DFT results

CsCuTe2S2 (P212121) / r2SCAN / cell volume (24 atoms): 773.5 Å³ / volume per atom: 32.23 Å³
rock-salt lead(II) selenide (Fm-3m) / rSCAN / cell volume (Z = 4): 235.2 Å³
MoAlO4 (Cmmm) / HSE06 / volume of the unit cell: 116.9 Å³ / number of formula units Z: 2 / volume per atom: 9.745 Å³
Ru4Rh2CoNiAl8 (Cmmm) / SevenNet-l3i5 (machine-learned potential) / volume of the conventional unit cell (Z = 2): 426.9 Å³
Pb3SnSe4 (C2/m) / GFN1-xTB (tight binding) / unit cell volume (16 atoms): 399.6 Å³ / volume per atom: 24.98 Å³
PbAl2HfO6 (Imm2) / MACE-MPA-0 (machine-learned potential) / unit cell volume (Z = 2): 219.2 Å³
Li4NiN2 (Immm) / r2SCAN / unit-cell volume: 172.2 Å³ / number of formula units Z: 2
filled skutterudite LaRu4P12 / AM05 / unit cell volume: 514.1 Å³ / number of atoms in the cell: 34
SrAl2O(BO3)2 (P6322) / r2SCAN / cell volume (Z = 2): 334.8 Å³ / volume per atom: 13.95 Å³
Ni2Fe3F12 (P2) / r2SCAN+U / unit-cell volume: 198.4 Å³ / number of atoms in the cell: 17
AcBiAl2O6 (Imm2) / HSE06 / unit cell volume: 226.0 Å³ / number of formula units Z: 2
PtCu2Al4 (Cmmm) / HSE06 / unit cell volume: 205.3 Å³ / number of atoms in the cell: 14
calcium-ferrite-type CaGa2O4 / r2SCAN / unit cell volume: 289.6 Å³ / number of atoms in the cell: 28
Y5Pd3 (P63/mcm) / r2SCAN / unit cell volume (16 atoms): 390.2 Å³
InScO3 (P3m1) / SevenNet-0 (machine-learned potential) / volume of the conventional unit cell: 61.60 Å³ / number of atoms in the cell: 5
SrLaPd2Sb2 (P-3m1) / vdW-DF / cell volume V (Z = 1): 168.1 Å³
SrMnV2O7 (P21) / PBE+U / unit-cell volume: 322.1 Å³ / number of formula units Z: 2
Ca2ScPt7As3 (I-4m2) / r2SCAN / conventional cell volume: 475.0 Å³ / number of formula units Z: 2
Ag2Ru5 (I4/mmm) / r2SCAN / volume of the unit cell (Z = 2): 204.1 Å³
SrCaHfRuO6 (F-43m) / PET-OMat-S (machine-learned potential) / conventional cell volume: 520.1 Å³ / number of formula units Z: 4 / volume per atom: 13.00 Å³
Y2PBr2 (R-3m) / r2SCAN+rVV10 / unit cell volume (hexagonal axes, 15 atoms): 403.2 Å³
CsBa2Br5 (I4/mcm) / PET-OMAD-S (machine-learned potential) / unit cell volume: 1170 Å³ / number of atoms in the cell: 32 / volume per atom: 36.56 Å³
CdZn3SeTe3 (Amm2) / r2SCAN / conventional cell volume: 457.9 Å³ / number of formula units Z: 2 / volume per atom: 28.62 Å³
Y3PSb2 (I4/mmm) / PBEsol / unit cell volume (Z = 2): 316.8 Å³